Computed values

[r2SCAN] YNi6Pd6 (Immm, No. 71): E above hull = 44 meV atom⁻¹, energy of cohesion = 4.59 eV per atom, D(EF) = 1.12 per eV per atom, γ_band = 34.2 mJ/(mol K²), density = 9.99 g/cm^3
[r2SCAN+U] FeAlO4 (I41md, No. 109): E above hull = 198 meV atom⁻¹, D(EF) = 0.15 per eV per atom, γ_band = 2.04 mJ/(mol K²), density = 4.50 g/cm^3